Calculated properties

LuCuSb2 [P4/nmm, no. 129]; DFT-r2SCAN; calculated band gap 0.00 eV
UTaN2 [P-6m2]; DFT-r2SCAN; calculated band gap 0.00 eV